Calculated properties

PET-OMAD-S+D3(BJ) (machine-learned potential) gives a sheet of Zn2PBr (R3m) (1 layer) a cleavage energy Ecl of 0.45 J/m^2.
PET-OMat-S+D3(BJ) (machine-learned potential) predicts that a 2D form of tetradymite-type Sb₂SeTe₂ (2 layers thick) has a cleavage energy Ecl of 0.39 J/m^2.
PET-OMat-S (machine-learned potential) gives a 2D form of hexagonal BN (boron nitride) (P6̄m2) (4 layers thick) (remark: doubtful: it includes the strain energy of another functional's geometry) a cleavage energy Ecl of -0.08 J/m^2.
LDA gives a sheet of Bi2Te2Se (R-3m) (1 layer) a cleavage energy Ecl of 0.36 J/m^2.
SevenNet-0+D3(BJ) (machine-learned potential) gives a 2D form of bismuthinite (bismuth sulphide) (1L) a cleavage energy Ecl of 0.72 J/m^2.
PBE+D3(BJ) gives a sheet of beta-GaS (P63/mmc) (2 layers) a cleavage energy Ecl of 0.29 J/m^2.
MACE-MPA-0+D3(BJ) (machine-learned potential) gives a sheet of HfTiN2Cl2 (P21/m) (1 layer) a cleavage energy Ecl of 0.29 J/m^2.
rev-vdW-DF2 gives a 2D form of orthorhombic CrOCl (chromium(III) oxide chloride) (Pmmn) (1L) a cleavage energy Ecl of 0.22 J/m^2.
r2SCAN+rVV10 predicts that a 2D form of monoclinic TaWS₄ (tantalum tungsten sulfide) (Cm) (1L) has a cleavage energy Ecl of 0.38 J/m^2.
rVV10 predicts that a 2D form of monoclinic HfTiSe₄ (hafnium titanium selenide) (C2/m) (2 layers thick) has a cleavage energy Ecl of 0.43 J/m^2.
optB88-vdW gives a 2D form of monoclinic HfZrSe₂Te₂ (P2/m) (1L) a cleavage energy Ecl of 0.36 J/m^2.
r2SCAN+D3(BJ) predicts that a 2D form of 1T-titanium(IV) selenide (1L) has a cleavage energy Ecl of 0.42 J/m^2.
LDA gives a 2D form of rhombohedral NiClBr (R3m) (1L) a cleavage energy Ecl of 0.15 J/m^2.
MACE-MPA-0+D3(BJ) (machine-learned potential) predicts that a 2D form of trigonal ScAlSe₃ (scandium aluminum selenide) (P3m1) (1L) has a cleavage energy Ecl of 0.51 J/m^2.
optB88-vdW gives a 2D form of trigonal HfTe₂ (hafnium(IV) telluride) (P3̄m1) (1L) a cleavage energy Ecl of 0.37 J/m^2.
r2SCAN+rVV10 gives a 2D form of hexagonal BiTeCl (bismuth tellurium chloride) (P6₃mc) (3 layers thick) a cleavage energy Ecl of 0.33 J/m^2.
PBE+D3(BJ) predicts that a sheet of WSSe (Cm) (2 layers) has a cleavage energy Ecl of 0.61 J/m^2.
PBE+D3(BJ) gives a 2D form of alpha-anhydrous magnesium chloride (R3̄m) (2 layers thick) a cleavage energy Ecl of 0.20 J/m^2.
optB88-vdW gives a 2D form of monoclinic ZrTiS₂Se₂ (Pm) (2 layers thick) a cleavage energy Ecl of 0.43 J/m^2.
MACE-MPA-0+D3(BJ) (machine-learned potential) predicts that a 2D form of monoclinic SnPt₂S₃Se₃ (Cm) (1L) has a cleavage energy Ecl of 0.54 J/m^2.
LDA predicts that a sheet of CdNiCl4 (C2/m) (2 layers) has a cleavage energy Ecl of 0.24 J/m^2.
LDA gives a 2D form of monoclinic SnBiSbTe₄ (P2₁/m) (1L) a cleavage energy Ecl of 0.28 J/m^2.
LDA predicts that a 2D form of trigonal TiS₂ (titanium disulphide) (P3̄m1) (3 layers thick) has a cleavage energy Ecl of 0.39 J/m^2.
r2SCAN+rVV10 predicts that a 2D form of 1T-Sc₂CCl₂ (3 layers thick) has a cleavage energy Ecl of 0.25 J/m^2.